When monoclinic CsNa2Be6(BO3)5 [C2] is calculated with r2SCAN (remark: without LO-TO splitting), the highest Γ-point phonon frequency is 1476 cm^-1. We ran r2SCAN with HSE06 band edges on Mg incorporated on the Ga sublattice (Mg_Ga) in chalcopyrite copper gallium sulfide (optimal growth conditions for forming the defect) and found that its formation energy with the Fermi level at midgap is -0.01 eV. We ran r2SCAN+rVV10 with HSE06 band edges on F incorporated on the S sublattice (F_S) in monoclinic InSiS3 [C2/m] (4i, frac. coords. 0.31 0 0.11, growth conditions minimizing the defect's E_form) and found that its formation energy with the Fermi level at midgap is 0.37 eV. When tetragonal intermetallic Pd15CuBi4 [P4/mmm] is calculated with r2SCAN, the closest Pd–Cu contact distance is 2.71 Å, the nearest-neighbour Pd–Pd distance is 2.71 Å and the closest Pd–Bi contact distance is 2.78 Å. When monoclinic strontium copper scandium sulfide (SrCuScS3) [P21/m] is calculated with r2SCAN, the K0 is 65 GPa. When cubic intermetallic ZrTaCr4 [F-43m] is calculated with r2SCAN, the reflectivity (450 nm) is 63 %, the reflectivity (550 nm) is 67 %, the reflectivity (633 nm) is 66 % and the reflectivity (650 nm) is 66 %. When orthorhombic zinc germanium nitride is calculated with r2SCAN, the Raman shift of the strongest line is 612 cm^-1, the area fraction of the most intense Raman line in per cent is 77, the scattering efficiency of the most intense Raman band is 410 ×10⁻⁹ per cm per sr, the differential Raman cross section per unit volume summed over all lines is 530 ×10⁻⁹ per cm per sr and the mean optical dielectric constant is 5.52. We ran DD-RSH-CAM on Zn on Mg's site in MgCN2 [P63/mmc] and found that its (0/-2) defect level above the top of the valence band is 6.00 eV and its (0/-2) defect level below the bottom of the conduction band is 0.61 eV. When trigonal rubidium niobium fluoride (Rb2NbF6) [P-3m1] is calculated with r2SCAN and HSE06, the frequency of the strongest IR mode is 520 cm^-1, the infrared intensity IIR of the strongest IR-active phonon is 1184 km/mol, the total infrared intensity is 2128 km/mol and the wavenumber of the highest-lying longitudinal polar phonon is 607 cm^-1. When tetragonal gallium(III) telluride [I41md] is calculated with HSE06 + SOC, the undoped electrical conductivity over relaxation time at 900 K is 0.0011 ×10¹⁸ per Ω m s. We ran r2SCAN with HSE06 band edges on a Zn-site vacancy (V_Zn) in monoclinic lanthanum zinc platinum oxide (La2ZnPtO6) [P21/c] (optimal growth conditions for forming the defect) (remark: further charges may be stable) and found that its formation energy at the VBM for charge state -1 is 3.02 eV and its formation energy at the VBM for charge state -2 is 3.60 eV. When La2CuFeO6 [P21/c] is calculated with r2SCAN+U and HSE06, the wavenumber of the highest-lying longitudinal polar phonon is 626 cm^-1. We ran PBEsol on AgZr2Au3 [P4/mmm] (remark: doubtful) and found that its Drude plasma energy ħω_p along the c axis is 4.581 eV. We ran r2SCAN+rVV10 on trigonal Bi2SbSe3 [P-3m1] (remark: may be too low, without LO-TO splitting) and found that its maximum phonon frequency is 195 cm^-1. When Cd incorporated on the Sn sublattice (Cd_Sn) in tetragonal intermetallic Pd9Ag2Sn [P4/mmm] (substituted fraction x = 1/4) is calculated with HSE06, the substitution energy E_sub is 1.1 eV. When LaCoP [I41md] (on the lattice of LaRhP) is calculated with PBEsol (remark: without LO-TO splitting), the highest Γ-point phonon frequency is 263 cm^-1.